DFT results

r2SCAN+rVV10 predicts that HgC4N2H4Cl2 in Imma has a mean Bader charge (Hg) of 0.97 e, a mean Bader charge (C) of 0.28 e, a mean Bader charge (N) of -0.72 e, a mean Bader charge (H) of 0.14 e and a mean Bader charge (Cl) of -0.60 e.
r2SCAN+U predicts that rhombohedral CoCr(BO₃)₂ in R3̄, #148 has a mean Bader charge (Co) of 1.63 e, a mean Bader charge (Cr) of 1.95 e, a mean Bader charge (B) of 2.43 e and a mean Bader charge (O) of -1.41 e.
r2SCAN predicts that hexagonal Co₆IrPt in P6̄m2, #187 has a mean Bader charge (Co) of 0.28 e, a mean Bader charge (Ir) of -0.82 e and a mean Bader charge (Pt) of -0.87 e.
r2SCAN+rVV10 gives orthorhombic ScPoAt in Pmmn, #59 a mean Bader charge (Sc) of 1.66 e, a mean Bader charge (Po) of -1.07 e and a mean Bader charge (At) of -0.59 e.
r2SCAN predicts that monoclinic HfCu₂Au₈ in C2/m, #12 has a mean Bader charge (Hf) of 1.97 e, a mean Bader charge (Cu) of 0.38 e and a mean Bader charge (Au) of -0.34 e.
r2SCAN predicts that rhombohedral ordered PdIn₀.₇₅Al₀.₂₅ in R3, #146 has a mean Bader charge (Pd) of -0.83 e, a mean Bader charge (In) of 0.58 e and a mean Bader charge (Al) of 1.56 e.
r2SCAN gives SrMg5Ag2 in Immm a mean Bader charge (Sr) of 1.36 e, a mean Bader charge (Mg) of 1.01 e and a mean Bader charge (Ag) of -3.21 e.
r2SCAN gives Sr2NiH6 in Cmce a mean Bader charge (Sr) of 1.50 e, a mean Bader charge (Ni) of 0.19 e and a mean Bader charge (H) of -0.53 e.
r2SCAN+U gives rhombohedral Gd₆PuO₁₂ in R3̄, #148 a mean Bader charge (Gd) of 2.15 e, a mean Bader charge (Pu) of 2.66 e and a mean Bader charge (O) of -1.30 e.
r2SCAN gives cubic RuRhAl₂ in Fm3̄m, #225 a mean Bader charge (Ru) of -2.10 e, a mean Bader charge (Rh) of -2.08 e and a mean Bader charge (Al) of 2.09 e.
r2SCAN gives Hf3Zr3MnTe2 in P-62m a mean Bader charge (Hf) of 0.77 e, a mean Bader charge (Zr) of 1.00 e, a mean Bader charge (Mn) of -1.88 e and a mean Bader charge (Te) of -1.71 e.
r2SCAN predicts that rhombohedral Ti₃CoBe₈ in R3m, #160 has a mean Bader charge (Ti) of 1.08 e and a mean Bader charge (Co) of -1.11 e.
r2SCAN gives monoclinic FrRb₄F₅ in C2/m, #12 a mean Bader charge (Fr) of 0.90 e, a mean Bader charge (Rb) of 0.88 e and a mean Bader charge (F) of -0.89 e.
r2SCAN predicts that triclinic RbAlP₂O₇ in P1̄, #2 has a mean Bader charge (Rb) of 0.90 e, a mean Bader charge (Al) of 2.63 e, a mean Bader charge (P) of 3.89 e and a mean Bader charge (O) of -1.62 e.
r2SCAN predicts that monoclinic Ba₄Re₂O₉(BO₃) in Cm, #8 has a mean Bader charge (Ba) of 1.64 e, a mean Bader charge (Re) of 2.85 e, a mean Bader charge (B) of 2.39 e and a mean Bader charge (O) of -1.22 e.
r2SCAN+U gives triclinic Li₂AgNiF₆ in P1, #1 a mean Bader charge (Li) of 0.92 e, a mean Bader charge (Ag) of 1.25 e, a mean Bader charge (Ni) of 1.51 e and a mean Bader charge (F) of -0.77 e.
r2SCAN predicts that LaZn3In in Cmme has a mean Bader charge (La) of 1.48 e, a mean Bader charge (Zn) of -0.37 e and a mean Bader charge (In) of -0.36 e.
r2SCAN gives orthorhombic Hf₃Zr₂Rh₃ in Immm, #71 a mean Bader charge (Hf) of 1.35 e, a mean Bader charge (Zr) of 0.61 e and a mean Bader charge (Rh) of -1.76 e.
r2SCAN gives orthorhombic Pt₃V₂Se₈ in Pbam, #55 a mean Bader charge (Pt) of -0.04 e, a mean Bader charge (V) of 1.43 e and a mean Bader charge (Se) of -0.34 e.
r2SCAN+rVV10 gives monoclinic C₁₄H₁₄N₄O₄Zn in Cc, #9 a mean Bader charge (Zn) of 1.31 e, a mean Bader charge (C) of 0.46 e, a mean Bader charge (O) of -1.27 e, a mean Bader charge (N) of -1.13 e and a mean Bader charge (H) of 0.13 e.
r2SCAN predicts that tetragonal BiPaSi₂O₈ in I4̄m2, #119 has a mean Bader charge (Bi) of 2.16 e, a mean Bader charge (Pa) of 3.12 e, a mean Bader charge (Si) of 3.31 e and a mean Bader charge (O) of -1.49 e.
r2SCAN gives Li6US6 in R-3m a mean Bader charge (Li) of 0.89 e, a mean Bader charge (U) of 2.24 e and a mean Bader charge (S) of -1.26 e.
r2SCAN gives La3ON2 in P-3m1 a mean Bader charge (La) of 1.72 e, a mean Bader charge (O) of -1.46 e and a mean Bader charge (N) of -1.84 e.
r2SCAN gives rhombohedral KCa₂NpO₆ in R3, #146 a mean Bader charge (K) of 0.85 e, a mean Bader charge (Ca) of 1.61 e, a mean Bader charge (Np) of 2.88 e and a mean Bader charge (O) of -1.16 e.
r2SCAN+U predicts that monoclinic LiNpMo₂O₈ in C2, #5 has a mean Bader charge (Li) of 0.93 e, a mean Bader charge (Np) of 2.34 e, a mean Bader charge (Mo) of 2.79 e and a mean Bader charge (O) of -1.11 e.
r2SCAN+rVV10 predicts that monoclinic Sr₃BiP in P2₁/c, #14 has a mean Bader charge (Sr) of 1.36 e, a mean Bader charge (Bi) of -2.01 e and a mean Bader charge (P) of -2.08 e.
r2SCAN gives tetragonal Ba₂Mg₄AgSn₃ in P4̄m2, #115 a mean Bader charge (Ba) of 1.24 e, a mean Bader charge (Mg) of 1.43 e, a mean Bader charge (Ag) of -1.12 e and a mean Bader charge (Sn) of -2.36 e.
r2SCAN gives tetragonal LiBa₄CuO₄(CO₃)₂ in I4̄2m, #121 a mean Bader charge (Li) of 0.92 e, a mean Bader charge (Ba) of 1.59 e, a mean Bader charge (Cu) of 1.15 e, a mean Bader charge (C) of 2.33 e and a mean Bader charge (O) of -1.31 e.
r2SCAN predicts that hexagonal SrPd₃In₂ in P6₃/mmc, #194 has a mean Bader charge (Sr) of 1.40 e, a mean Bader charge (Pd) of -0.75 e and a mean Bader charge (In) of 0.42 e.
r2SCAN predicts that tetragonal LaPdGaN in P4/nmm, #129 has a mean Bader charge (La) of 1.78 e, a mean Bader charge (Pd) of -0.59 e, a mean Bader charge (Ga) of 0.55 e and a mean Bader charge (N) of -1.74 e.
r2SCAN+rVV10 predicts that triclinic TlH₂I₄ in P1, #1 has a mean Bader charge (Tl) of 0.69 e, a mean Bader charge (H) of -0.03 e and a mean Bader charge (I) of -0.16 e.
r2SCAN predicts that CaTa4N6 in Cmcm has a mean Bader charge (Ca) of 1.50 e, a mean Bader charge (Ta) of 2.26 e and a mean Bader charge (N) of -1.76 e.